{"compound": "orthorhombic BOF", "space_group": "Pmn21", "method": "r2SCAN+D4", "calculated difference between the minimum direct gap and the fundamental band gap of the freestanding monolayer [eV]": 0.00, "monolayer ionization potential [eV]": 10.78, "vacuum level difference across the freestanding monolayer [eV]": 0.00, "calculated band gap increase from bulk to freestanding monolayer [eV]": 0.08, "isolated-layer net areal moment density m/A [μB per nm²]": 0}
{"compound": "Bi2CdO4", "space_group": "R-3m", "method": "HSE06+D3", "calculated band gap [eV]": 3.1}
{"compound": "Mg9Se8Br2", "space_group": "R-3m", "method": "r2SCAN+rVV10", "static εr": 13}
{"compound": "6H-SiC", "space_group": "P63mc", "system": "+2.4% biaxial strain in the (11-20) plane", "method": "GFN1-xTB (tight binding)", "strain energy [meV/atom]": 17.83, "mean in-plane stress (negative in compression) [GPa]": 10.24}